When BiRbTe3Zn [Cmcm, No. 63] is calculated with r2SCAN+rVV10, the volume of the unit cell (Z = 4) is 833.0 Å³.